First-principles data

Q: What does MACE-MPA-0 (machine-learned potential) give for wurtzite cadmium telluride?
A: The volume of the conventional unit cell (4 atoms) is 147.4 Å³.

Task: estimate the r²SCAN result for cubic niobium cobalt aluminum carbide (Nb3CoAl2C) (space group Fd-3m).
Answer: volume of the conventional unit cell (112 atoms) 1559 Å³

Task: estimate the HISS result for CdHgSSe (space group P3m1).
Answer: unit cell volume 323.1 Å³ and number of atoms in the cell 12

Task: estimate the SCAN result for tetragonal cadmium diarsenide (CdAs2) (space group I4122).
Answer: unit cell volume 302.1 Å³, number of formula units Z 4 and volume per atom 25.18 Å³

Q: What does rev-vdW-DF2 give for rhombohedral InHBrI (space group R3m)?
A: The cell volume V (hexagonal axes) is 281.9 Å³ and the number of formula units Z is 3.

Task: estimate the r2SCAN+rVV10 result for monoclinic calcium tungstate (CaWO4) (space group P2/c).
Answer: cell volume 149.3 Å³, number of atoms in the cell 12 and volume per atom 12.44 Å³

Task: estimate the GGA-PBEsol result for pyrochlore Pb2Ta2O7 (space group Fd-3m).
Answer: volume of the conventional unit cell (88 atoms) 1223 Å³

Task: estimate the r2SCAN+U+rVV10 result for hexagonal copper metasilicate (CuSiO3) (space group P-62m).
Answer: cell volume (Z = 3) 190.3 Å³

Q: What does GGA-PBEsol give for hexagonal strontium silver phosphide (SrAgP) (space group P63/mmc)?
A: The unit cell volume (6 atoms) is 135.3 Å³.

Task: estimate the r2SCAN+rVV10 result for monoclinic antimony trioxide (Sb2O3) (space group P21).
Answer: cell volume V 172.1 Å³, number of atoms in the cell 10 and volume per atom 17.21 Å³

Q: What does SevenNet-0+D3(BJ) (machine-learned potential) give for cubic titanium indium nitride (Ti3InN) (space group Pm-3m)?
A: The volume of the conventional unit cell is 71.42 Å³ and the number of atoms in the cell is 5.

Task: estimate the rVV10 result for rhombohedral TaBTe (space group R-3m).
Answer: cell volume V (hexagonal axes) 312.6 Å³ and number of formula units Z 6